EuAuAl6 (P4/mmm)
functional: r2SCAN
energy of formation: -0.38 eV/atom